formula	space group	case	method	remark	result
orthorhombic Ca<sub>2</sub>Ni<sub>3</sub>	Immm, orthorhombic	-	r2SCAN	-	mean Bader charge (Ca) 1.27 e; mean Bader charge (Ni) -0.85 e
α-Al2O3	R-3c	N on O's site next to Si on Al's site	HSE06	some electrons of Si_Al(-3) may be the host's own	binding energy (positive if they attract) (Fermi level at the conduction band's bottom) 0.01 eV